* Co$_2$CaO$_6$ [P-31m], +2.25% axial strain in the [11-20] direction: HSE06 (remark: doubtful: the cells may be in different spin or electronic states, so their differences needn't come from the stated change) cell volume per atom 11 Å3/atom
* Ti2TaGe2 [P4/mbm]: r²SCAN Ti 3d partial density of states at the Fermi level per eV per Ti atom 0.67, Ta 5d partial density of states at the Fermi level per eV per Ta atom 0.55, Ge 4s partial density of states at the Fermi level per eV per Ge atom 0.005, Ge 4p partial density of states at the Fermi level per eV per Ge atom 0.093